Calculated properties

At the r2SCAN+rVV10 level, a-Ge–Se–S (25 at.% Ge, 46 at.% Se and 29 at.% S) (remark: a learned potential made the glass; this method failed its lab check; its conductivities tend to be low) shows a diffuson thermal conductivity (Allen-Feldman) at 300 K of 0.139 W/m·K and a D_th at 300 K of 0.110 mm²/s.

At the r2SCAN+rVV10 level, a-NbTiTeOx (Nb:Ti:Te = 35:7:58) (remark: a learned potential made the glass; this method failed its lab check; its conductivities tend to be low) shows a diffuson thermal conductivity (Allen-Feldman) at 300 K of 0.628 W/m·K and a D_th at 300 K of 0.292 mm²/s.

According to r2SCAN+rVV10, amorphous Y54Hf46 oxide (remark: a learned potential made the glass; this method failed its lab check; its conductivities tend to be low) has a diffuson thermal conductivity (Allen-Feldman) at 300 K of 0.844 W/m·K and a D_th at 300 K of 0.352 mm²/s.

According to r2SCAN+rVV10, amorphous B65Al35 oxide (remark: a learned potential made the glass; this method failed its lab check; its conductivities tend to be low) has a diffuson thermal conductivity (Allen-Feldman) at 300 K of 0.732 W/m·K and a D_th at 300 K of 0.386 mm²/s.

At the r2SCAN+rVV10 level, a-Si–Te–Se (47 at.% Si, 27 at.% Te and 26 at.% Se) (remark: a learned potential made the glass; this method failed its lab check; its conductivities tend to be low) shows a diffuson thermal conductivity (Allen-Feldman) at 300 K of 0.155 W/m·K and a D_th at 300 K of 0.128 mm²/s.

According to r2SCAN+rVV10, a-SiCaAlOx (Si:Ca:Al = 56:32:12) (remark: a learned potential made the glass; this method failed its lab check; its conductivities tend to be low) has a diffuson thermal conductivity (Allen-Feldman) at 300 K of 0.839 W/m·K and a D_th at 300 K of 0.427 mm²/s.

At the r2SCAN+rVV10 level, amorphous Al70Hf13Si9La8 oxynitride with 7% N (remark: a learned potential made the glass; this method failed its lab check; its conductivities tend to be low) shows a diffuson thermal conductivity (Allen-Feldman) at 300 K of 1.02 W/m·K and a D_th at 300 K of 0.435 mm²/s.

According to r2SCAN+rVV10, a-TaHfLaNbOx (Ta:Hf:La:Nb = 48:26:15:11) (remark: a learned potential made the glass; this method failed its lab check; its conductivities tend to be low) has a diffuson thermal conductivity (Allen-Feldman) at 300 K of 0.706 W/m·K and a D_th at 300 K of 0.307 mm²/s.